{"compound": "BiCaO3", "space_group": "R3", "method": "N12", "conventional cell volume (hexagonal axes, 30 atoms) [Å³]": 439.8}
{"compound": "CoYSi2", "space_group": "P2_1/m", "method": "DFT (r2SCAN)", "unit cell volume [Å³]": 129.0, "number of formula units Z": 2}